1. tetragonal scheelite NbLuO4: MACE-MPA-0 (machine-learned potential) (remark: without LO-TO splitting) ω_max(Γ) 774 cm⁻¹
2. Ni3InSbS2 in R-3m: r²SCAN crystal density 6.99 g/cm3, E_hull (compound itself excluded from the hull) 67 meV atom⁻¹, energy of cohesion 3.93 eV per atom, DOS at EF 0.59 per eV per atom
3. AlSb/AlAs0.3125Sb0.6875 interface, pseudomorphic on GaSb(110): HSE06 + spin-orbit coupling conduction band discontinuity ΔEc (positive if higher in AlAs0.3125Sb0.6875) -0.109 eV, valence band discontinuity ΔEv (positive if higher in AlSb) 0.137 eV, calculated bandgap of AlSb 1.433 eV, calculated bandgap of AlAs0.3125Sb0.6875 1.460 eV
4. GaPd7P2 in I4/mmm: r²SCAN unscreened Drude plasma energy 4.30 eV, lowest unscreened intraband plasma energy over electric-field directions 4.07 eV, ħω of the lowest plasmon 16.51 eV, Q_LSP (−ε′/ε″) at 633 nm 0.36, percentage of solar radiation absorbed by an opaque slab 40 %, T_vis of a 10 nm film 25 %
5. orthorhombic SnZnN2(010) slab in Pna21, thickness t = 10.1 Å: r²SCAN valence band maximum below the vacuum level 5.61 eV
6. Zn3Au4Nb in P4/mmm: r²SCAN electric field gradient (EFG) Vzz at niobium nuclei 5.43 ×10²¹ V/m², asymmetry parameter of the electric field gradient at Nb 0.00, size of the Nb NMR quadrupolar coupling CQ 42.1 MHz, position of the highest-frequency peak in the niobium NQR spectrum 7.01 MHz
7. BaV8O21 in P-1, Ni on V's site, site 2i at 0.46 0.18 0.08: r2SCAN with HSE06 band edges (remark: further charges may be stable) ZPL position for electron capture by a center of charge +2 1.27 eV, relaxation energy for electron capture in charge state +2 1.21 eV, mean phonon energy of the q → q − 1 electron-capture transition with q = +2 53 meV, classical electron capture barrier for charge state +2 0.00 eV
8. ScCuPbS3 in Cmcm: r²SCAN Pb 6s electron count per atom (filled states) 2.0, occupied Pb 6s band centre relative to the VBM -7.59 eV, Pb 6p electron count per atom (filled states) 1.4, Cu 3d electron count per atom (filled states) 9.7, occupied Cu 3d band centre relative to the VBM -2.15 eV, Sc 3d electron count per atom (filled states) 1.7
9. In2BePo4 in I-4: r2SCAN+rVV10 E_form -0.23 eV per atom
10. ZnSe, hydrogen interstitial: HSE total magnetisation (charge state +1) 0 μB, total magnetisation (charge state -1) 0 μB
11. Al2Mn2Ba in I4/mmm: HSE total magnetic moment per atom 0.00 μ_B/atom
12. Au2PtF8 in P21/c: r2SCAN shifted to the HSE06 gap principal refractive index at 589 nm (6° from a) 1.99, refractive index at 589 nm nearly normal to the ab plane 2.20, refractive index nb at 589 nm 2.22
13. seligmannite (CuPbAsS3), at the r²SCAN equilibrium geometry: PBE0 calculated E_gap 2.38 eV [experiment: band gap 1.33 eV (295 K)]
14. SrCa8As6 in R-3, at 600 K: r2SCAN+rVV10 lattice thermal conductivity along the a axis 1.1 W/m·K, κL,b 1.1 W/m·K, lattice thermal conductivity along the c axis 1.2 W/m·K
15. IrNi3Cr in P21/m: r²SCAN NN Ni–Ni separation 2.49 Å, minimum Cr–Ir interatomic distance 2.53 Å, minimum Ni–Ir interatomic distance 2.53 Å
16. cubic LaRh2(110)/cubic Co2MnSi(110): r2SCAN+rVV10 ideal work of separation 3.61 J m-2, shortest film–substrate distance 2.34 Å, work function of LaRh2 minus that of Co2MnSi -0.87 eV
17. Pt3Pd2Mo in Cmmm: r²SCAN elastic constant C11 333 GPa, elastic constant C12 213 GPa, elastic constant C13 195 GPa, elastic constant C22 341 GPa, elastic constant C23 205 GPa, elastic constant C33 347 GPa
18. epsilon-V4Ag2O11, substitutional nitrogen impurity at the oxygen site, 4i Wyckoff site with reduced coordinates (0.32, 0, 0.36): r2SCAN with HSE06 band edges (remark: further charges may be stable) no. of unpaired e⁻ (charge +2) 1, no. of unpaired e⁻ (charge -1) 0.00
19. Hf2RhIrBi2 in Pm: r2SCAN + spin-orbit coupling SOC-corrected r2SCAN band gap 0.10 eV
20. BeMnO3 in R-3c: HSE calculated E_gap 2.52 eV
21. Li2Sr4(O2)5 in C2/m, (20-3) surface: r²SCAN surface formation energy 0.31 J m-2
22. GaCs3Se3 in P21/c, T = 300 K: r2SCAN+rVV10 heat-carrier mean free path (median) 8.3 nm, κ-weighted median phonon speed 1.1 km s⁻¹, τ_median of heat-conducting phonons 5.3 ps
23. Y4TeS2(01-15) slab in R-3m: r2SCAN+rVV10 surface formation energy 0.87 J m-2
24. TiZr2Mg in P4/mmm: r²SCAN cell volume per atom 21.6 Å3/atom
25. triplite LiCuSO4F: r2SCAN+U F 2p electron count per atom (filled states) 5.8, occupied F 2p band centre relative to the VBM -2.61 eV
26. Sr6Te2S3Se in C2: GGA-PBEsol (remark: without LO-TO splitting) ω_max(Γ) 225 cm⁻¹
27. zinc-blende BeS in F-43m, +1% uniaxial strain along [110]: GGA-PBEsol lowest optical phonon frequency at Γ (imaginary shown as negative) 565.9 cm⁻¹, average lattice thermal conductivity at 300 K 172.5 W/m·K, Tr(κL)/3 at 300 K with zero isotopic mass variance 189.1 W/m·K
28. LaTa3O9 in Pnma, O vacancy, site 8d at 0.03 0.03 0.16: HSE ε(+2/0) − Ev 3.70 eV, Ec − ε(+2/0) 0.59 eV
29. ThSiS in I4/mmm: r²SCAN NN Si–Si separation 2.76 Å, minimum Th–S interatomic distance 2.90 Å
30. Ir6RuCr in P4/mmm: r²SCAN electric field gradient (EFG) Vzz at chromium nuclei -1.05 ×10²¹ V/m², asymmetry parameter of the electric field gradient at Cr 0.00, size of the Cr NMR quadrupolar coupling CQ 3.82 MHz, position of the highest-frequency peak in the chromium NQR spectrum 1.91 MHz, electric field gradient (EFG) Vzz at ruthenium nuclei 1.72 ×10²¹ V/m², asymmetry parameter of the electric field gradient at Ru 0.00
31. Al3La in Cmcm: r²SCAN electric field gradient (EFG) Vzz at lanthanum nuclei 2.04 ×10²¹ V/m², asymmetry parameter of the electric field gradient at La 0.89, size of the La NMR quadrupolar coupling CQ 10.1 MHz, position of the highest-frequency peak in the lanthanum NQR spectrum 1.99 MHz
32. ZrSbS4 in C2/m: r2SCAN+rVV10 electric field gradient (EFG) Vzz at zirconium nuclei 1.74 ×10²¹ V/m², asymmetry parameter of the electric field gradient at Zr 0.46, size of the Zr NMR quadrupolar coupling CQ 7.40 MHz, position of the highest-frequency peak in the zirconium NQR spectrum 2.14 MHz, electric field gradient (EFG) Vzz at antimony nuclei 3.17 ×10²¹ V/m², asymmetry parameter of the electric field gradient at Sb 0.39